First-principles data

With PBEsol+DMFT, we obtain for AlCoRhNi in Pmmm, no. 47 an electronic specific heat coefficient of 33.136 mJ/(mol K²).
Calculations on hafnium lead carbide MAX phase (Hf2PbC) with r2SCAN meta-GGA yield a formation energy relative to the convex hull of 0.0 meV per atom, an atomization energy per atom of 6.51 eV atom⁻¹, a density of states at the Fermi energy of 0.36 per eV per atom, a bare electronic specific heat coefficient γ of 3.40 mJ/(mol K²), a ρ_calc of 13.32 g/cm^3 and a ΔH_f (incl. SOC) of -0.731 eV atom⁻¹.
Calculations on Ni6Zn5Ga in P2/m, no. 10 with r2SCAN meta-GGA yield a formation energy relative to the convex hull of 0.0 meV per atom, an atomization energy per atom of 3.46 eV atom⁻¹, a density of states at the Fermi energy of 0.29 per eV per atom, a bare electronic specific heat coefficient γ of 8.2 mJ/(mol K²) and a ρ_calc of 8.92 g/cm^3.
With r2SCAN meta-GGA, we obtain for V2WCr in Fm-3m, no. 225 a formation energy relative to the convex hull of 65 meV per atom, an atomization energy per atom of 5.18 eV atom⁻¹, a density of states at the Fermi energy of 0.70 per eV per atom, a bare electronic specific heat coefficient γ of 6.60 mJ/(mol K²), a ρ_calc of 10.25 g/cm^3 and a ΔH_f (incl. SOC) of 0.027 eV atom⁻¹.
With r2SCAN meta-GGA, we obtain for Ru2AlSi in Fm-3m a formation energy relative to the convex hull of 9 meV per atom, an atomization energy per atom of 5.97 eV atom⁻¹, a density of states at the Fermi energy of 0.40 per eV per atom, a bare electronic specific heat coefficient γ of 3.80 mJ/(mol K²) and a ρ_calc of 8.45 g/cm^3.
With r2SCAN meta-GGA, we obtain for Ni6PdPt5 in Immm, no. 71 a formation energy relative to the convex hull of 10 meV per atom, an atomization energy per atom of 5.14 eV atom⁻¹, a density of states at the Fermi energy of 1.06 per eV per atom, a bare electronic specific heat coefficient γ of 29.9 mJ/(mol K²), a ρ_calc of 15.17 g/cm^3 and a ΔH_f (incl. SOC) of -0.099 eV atom⁻¹.
With PBEsol+DMFT, we obtain for HfTiSi in P4/nmm, no. 129 an electronic specific heat coefficient of 7.272 mJ/(mol K²).
With r2SCAN meta-GGA, we obtain for TiNb10 in C2/m, no. 12 a formation energy relative to the convex hull of 12 meV per atom, an atomization energy per atom of 6.26 eV atom⁻¹, a density of states at the Fermi energy of 1.44 per eV per atom, a bare electronic specific heat coefficient γ of 37.4 mJ/(mol K²) and a ρ_calc of 8.22 g/cm^3.
Calculations on Ni3GeSe4 in Amm2 with PBEsol+DMFT yield an electronic specific heat coefficient of 28.728 mJ/(mol K²).
With r2SCAN meta-GGA, we obtain for Fe3InSn2 in P6/mmm, no. 191 a formation energy relative to the convex hull of 50 meV per atom, an atomization energy per atom of 3.77 eV atom⁻¹, a density of states at the Fermi energy of 0.40 per eV per atom, a bare electronic specific heat coefficient γ of 5.64 mJ/(mol K²), a ρ_calc of 7.94 g/cm^3 and a ΔH_f (incl. SOC) of 0.050 eV atom⁻¹.
Calculations on NaLi2P in Fm-3m, no. 225 with r²SCAN+rVV10, quasi-harmonic to first order, at constant pressure, with the electrons' part, if any yield a heat capacity at constant pressure at 300 K (r2SCAN) of 91.2 J/(mol K).
With PBEsol+DMFT, we obtain for a (100) film of HfTi2O (about 9 Å thick (on the ordered crystal's own axes)) an electronic specific heat coefficient of 9.544 mJ/(mol K²).
With PBEsol+DMFT, we obtain for HfW2CrN2 in P4mm, no. 99 an electronic specific heat coefficient of 4.752 mJ/(mol K²).
With r²SCAN+rVV10, we obtain for K4InNp3S8 in R-3m a formation energy relative to the convex hull of 30 meV per atom, an atomization energy per atom of 4.57 eV atom⁻¹, a density of states at the Fermi energy of 0.16 per eV per atom, a bare electronic specific heat coefficient γ of 6.2 mJ/(mol K²), a ρ_calc of 4.88 g/cm^3 and a ΔH_f (incl. SOC) of -1.678 eV atom⁻¹.
With r2SCAN meta-GGA, we obtain for LiYF4 in I41/a a constant-volume heat capacity at 50 K of 16.8 J/(mol K), a constant-volume heat capacity at 100 K of 52.2 J/(mol K), a constant-volume heat capacity at 200 K of 103.2 J/(mol K), a constant-volume heat capacity at 298 K of 124.8 J/(mol K), a constant-volume heat capacity at 600 K of 142.8 J/(mol K) and a constant-volume heat capacity at 1000 K of 147.0 J/(mol K). Experimentally, it has a heat capacity of 136 J/(mol K) (tetragonal, single crystal, 300 K).
Calculations on Sr3AgAl3Ge2 in P-62m with r2SCAN meta-GGA yield a formation energy relative to the convex hull of 69 meV per atom, an atomization energy per atom of 3.42 eV atom⁻¹, a density of states at the Fermi energy of 0.21 per eV per atom, a bare electronic specific heat coefficient γ of 4.41 mJ/(mol K²) and a ρ_calc of 4.63 g/cm^3.